Zr₁₁Co₄In₉ (No. 65) was studied in r2SCAN, where its convex hull distance ΔE_hull equals 19 meV/atom, its E_coh equals 4.71 eV atom⁻¹, its total density of states (TDOS) at EF equals 0.40 per eV per atom, its γ_band equals 22.6 mJ/(mol K²) and its density equals 7.85 g/cm^3.
Within r2SCAN, Ca₂ZnBiN (No. 123) is found to have a S_vib at 50 K of 22.0 J/(mol K), a S_vib at 100 K of 61.0 J/(mol K), a S_vib at 200 K of 124.0 J/(mol K), a S_vib at 298 K of 168.5 J/(mol K), a S_vib at 600 K of 251.5 J/(mol K) and a S_vib at 1000 K of 314.5 J/(mol K).
LaPdO₃ (No. 62) was studied in r2SCAN, where its convex hull distance ΔE_hull equals 41 meV/atom, its E_coh equals 5.46 eV atom⁻¹, its total density of states (TDOS) at EF equals 0.33 per eV per atom, its γ_band equals 3.95 mJ/(mol K²) and its density equals 7.49 g/cm^3.
Eu₂Cu₅Al₅ (No. 47) was studied in r2SCAN, where its convex hull distance ΔE_hull equals 0.0 meV/atom, its E_coh equals 3.85 eV atom⁻¹, its total density of states (TDOS) at EF equals 0.58 per eV per atom, its γ_band equals 16.4 mJ/(mol K²) and its density equals 6.23 g/cm^3.
Sc₆MoO₁₂ (No. 148) was studied in r2SCAN, harmonic, where its r2SCAN vibrational entropy at 298 K equals 325 J/(mol K), its r2SCAN wavenumber of the highest optical mode at Γ excluding the non-analytical term equals 804 cm-1, its max. imag. phonon freq. (r2SCAN, listed as negative, 0 if none) equals 0 cm-1, its min. optical phonon freq. at Γ (DFT-r2SCAN, neg. if imag.) equals 124 cm-1, its r²SCAN mean phonon frequency equals 374 cm-1 and its zero-point energy (r2SCAN) equals 69.6 meV/atom.
ScZrFe₂Ge₂C (No. 8) was studied in r2SCAN, where its convex hull distance ΔE_hull equals 52 meV/atom, its E_coh equals 5.44 eV atom⁻¹, its total density of states (TDOS) at EF equals 0.34 per eV per atom, its γ_band equals 5.60 mJ/(mol K²) and its density equals 6.52 g/cm^3.
Within r2SCAN+rVV10, HgAlSe (P-6m2) is found to have a convex hull distance ΔE_hull of 96 meV/atom, an E_coh of 2.85 eV atom⁻¹, a total density of states (TDOS) at EF of 0.05 per eV per atom, a γ_band of 0.33 mJ/(mol K²), a density of 6.30 g/cm^3 and a formation energy per atom including spin-orbit coupling of -0.457 eV atom⁻¹.
La₄FeCl₅ (No. 12) was studied in r2SCAN+rVV10, where its convex hull distance ΔE_hull equals 48 meV/atom, its E_coh equals 4.73 eV atom⁻¹, its total density of states (TDOS) at EF equals 0.13 per eV per atom, its γ_band equals 3.1 mJ/(mol K²) and its density equals 5.07 g/cm^3.
Within r2SCAN, Cu2Te2O5Br2 (P-4) is found to have a S_vib at 50 K of 46 J/(mol K), a S_vib at 100 K of 117 J/(mol K), a S_vib at 200 K of 230 J/(mol K), a S_vib at 298 K of 315 J/(mol K), a S_vib at 600 K of 487 J/(mol K) and a S_vib at 1000 K of 623 J/(mol K).
Within PBEsol+DMFT, rutile VO₂ is found to have an electronic specific-heat coefficient γ of 20.535 mJ/(mol K²).
Within r2SCAN, CoNi₅Ir₆ (No. 71) is found to have a convex hull distance ΔE_hull of 72 meV/atom, an E_coh of 5.84 eV atom⁻¹, a total density of states (TDOS) at EF of 0.81 per eV per atom, a γ_band of 22.9 mJ/(mol K²), a density of 16.64 g/cm^3 and a formation energy per atom including spin-orbit coupling of 0.039 eV atom⁻¹.
Within r2SCAN, Ti2Ga3 (P4/m) is found to have an isochoric heat capacity CV at T = 50 K of 25.0 J/(mol K), an isochoric heat capacity CV at T = 100 K of 71.0 J/(mol K), an isochoric heat capacity CV at T = 200 K of 106.0 J/(mol K), an isochoric heat capacity CV at T = 298 K of 115.5 J/(mol K), an isochoric heat capacity CV at T = 600 K of 122.5 J/(mol K) and an isochoric heat capacity CV at T = 1000 K of 124.0 J/(mol K).
TiWC (No. 14) was studied in r2SCAN, where its convex hull distance ΔE_hull equals 140 meV/atom, its E_coh equals 7.27 eV atom⁻¹, its total density of states (TDOS) at EF equals 0.25 per eV per atom, its γ_band equals 1.80 mJ/(mol K²), its density equals 10.79 g/cm^3 and its formation energy per atom including spin-orbit coupling equals -0.505 eV atom⁻¹.
Li₂Au (No. 62) was studied in r2SCAN, where its convex hull distance ΔE_hull equals 0.0 meV/atom, its E_coh equals 2.65 eV atom⁻¹, its total density of states (TDOS) at EF equals 0.29 per eV per atom, its γ_band equals 2.04 mJ/(mol K²), its density equals 7.56 g/cm^3 and its formation energy per atom including spin-orbit coupling equals -0.464 eV atom⁻¹.
Within r2SCAN, CaCu₂ (No. 74) is found to have a convex hull distance ΔE_hull of 21 meV/atom, an E_coh of 3.38 eV atom⁻¹, a total density of states (TDOS) at EF of 0.36 per eV per atom, a γ_band of 2.58 mJ/(mol K²) and a density of 5.09 g/cm^3.
Within r2SCAN, V2W2Mo5 (P-1) is found to have a convex hull distance ΔE_hull of 30 meV/atom, an E_coh of 6.01 eV atom⁻¹, a total density of states (TDOS) at EF of 0.47 per eV per atom, a γ_band of 9.99 mJ/(mol K²), a density of 11.55 g/cm^3 and a formation energy per atom including spin-orbit coupling of -0.067 eV atom⁻¹.
GdFe₄B (No. 191) was studied in r2SCAN, where its S_vib at 50 K equals 9.6 J/(mol K), its S_vib at 100 K equals 41.4 J/(mol K), its S_vib at 200 K equals 106.8 J/(mol K), its S_vib at 298 K equals 156.6 J/(mol K), its S_vib at 600 K equals 253.8 J/(mol K) and its S_vib at 1000 K equals 328.2 J/(mol K).
Within r2SCAN, Zr3As2P (P-3m1) is found to have a convex hull distance ΔE_hull of 88 meV/atom, an E_coh of 5.72 eV atom⁻¹, a total density of states (TDOS) at EF of 0.49 per eV per atom, a γ_band of 6.90 mJ/(mol K²) and a density of 6.38 g/cm^3.
Within r2SCAN, Mn₂Al₃ (No. 2) is found to have a convex hull distance ΔE_hull of 31 meV/atom, an E_coh of 3.71 eV atom⁻¹, a total density of states (TDOS) at EF of 0.42 per eV per atom, a γ_band of 4.95 mJ/(mol K²) and a density of 4.48 g/cm^3.
AgCu₂GaS₄ (No. 31) was studied in PBEsol+DMFT, where its electronic specific-heat coefficient γ equals 15.632 mJ/(mol K²).
Within r2SCAN, HfTi₂Sn (No. 63) is found to have a convex hull distance ΔE_hull of 11 meV/atom, an E_coh of 5.07 eV atom⁻¹, a total density of states (TDOS) at EF of 0.51 per eV per atom, a γ_band of 4.84 mJ/(mol K²), a density of 8.26 g/cm^3 and a formation energy per atom including spin-orbit coupling of -0.325 eV atom⁻¹.
Within r2SCAN, LaPdAg2 (Cmcm) is found to have a convex hull distance ΔE_hull of 8 meV/atom, an E_coh of 3.91 eV atom⁻¹, a total density of states (TDOS) at EF of 0.39 per eV per atom, a γ_band of 3.68 mJ/(mol K²) and a density of 8.87 g/cm^3.
Li₄NiPdGe₂ (No. 115) was studied in r2SCAN, where its convex hull distance ΔE_hull equals 13 meV/atom, its E_coh equals 3.30 eV atom⁻¹, its total density of states (TDOS) at EF equals 0.37 per eV per atom, its γ_band equals 6.88 mJ/(mol K²) and its density equals 5.46 g/cm^3.
Within r2SCAN, GaCr₂Se₄ (No. 227) is found to have a convex hull distance ΔE_hull of 26 meV/atom, an E_coh of 3.62 eV atom⁻¹, a total density of states (TDOS) at EF of 0.28 per eV per atom, a γ_band of 4.62 mJ/(mol K²) and a density of 5.39 g/cm^3.
TiAgInSn (No. 47) was studied in PBEsol+DMFT, where its electronic specific-heat coefficient γ equals 5.988 mJ/(mol K²).
Within r2SCAN+rVV10, BaMo₆Te₆ (No. 174) is found to have a convex hull distance ΔE_hull of 0.0 meV/atom, an E_coh of 4.66 eV atom⁻¹, a total density of states (TDOS) at EF of 0.15 per eV per atom, a γ_band of 4.5 mJ/(mol K²), a density of 6.92 g/cm^3 and a formation energy per atom including spin-orbit coupling of -0.554 eV atom⁻¹.
Within r2SCAN, Hf₅Zn₃ (No. 123) is found to have a convex hull distance ΔE_hull of 2 meV/atom, an E_coh of 4.74 eV atom⁻¹, a total density of states (TDOS) at EF of 0.58 per eV per atom, a γ_band of 10.96 mJ/(mol K²), a density of 11.86 g/cm^3 and a formation energy per atom including spin-orbit coupling of -0.212 eV atom⁻¹.
NbW (P4/nmm) was studied in PBEsol+DMFT, where its electronic specific-heat coefficient γ equals 2.832 mJ/(mol K²).
Within r2SCAN, Ca2RhN2 (C2/m) is found to have a convex hull distance ΔE_hull of 51 meV/atom, an E_coh of 4.56 eV atom⁻¹, a total density of states (TDOS) at EF of 0.17 per eV per atom, a γ_band of 2.05 mJ/(mol K²) and a density of 4.45 g/cm^3.
Within PET-OMAD-S (machine-learned potential), wurtzite ZnSe is found to have a minimum optical phonon frequency ω_min at the Γ point (imaginary modes negative) of 54.42 cm-1, an average linear thermal expansion coefficient at 300 K of 8.921 10⁻⁶/K, an in-plane (⊥ c) coefficient of linear thermal expansion at 300 K of 8.994 10⁻⁶/K, a linear expansion coefficient α∥c at 300 K of 8.775 10⁻⁶/K, a Grüneisen parameter at 300 K of 0.969 and a constant-pressure heat capacity (Cp) at 300 K of 47.70 J/(mol K). In the lab, ZnSe (F-43m) shows a linear thermal expansion coefficient of 7.7 10⁻⁶/K (Kodak Irtran 4), a Grüneisen parameter of 0.75 (high-temperature value, thermal expansion) and a heat capacity of 49 J/(mol K) (polycrystal, CVD). In the lab, ZnSe (cubic, F-43m) shows a linear thermal expansion coefficient of 7 10⁻⁶/K. In the lab, ZnSe (sphalerite, F-43m) shows a linear thermal expansion coefficient of 7.8 10⁻⁶/K.
BaPt2Cu (R-3m) was studied in r2SCAN, where its convex hull distance ΔE_hull equals 102 meV/atom, its E_coh equals 4.88 eV atom⁻¹, its total density of states (TDOS) at EF equals 0.53 per eV per atom, its γ_band equals 5.00 mJ/(mol K²), its density equals 10.39 g/cm^3 and its formation energy per atom including spin-orbit coupling equals -0.531 eV atom⁻¹.
Within r2SCAN, NbV₂Pt₈ (No. 12) is found to have a convex hull distance ΔE_hull of 36 meV/atom, an E_coh of 6.15 eV atom⁻¹, a total density of states (TDOS) at EF of 0.79 per eV per atom, a γ_band of 20.6 mJ/(mol K²), a density of 17.57 g/cm^3 and a formation energy per atom including spin-orbit coupling of -0.569 eV atom⁻¹.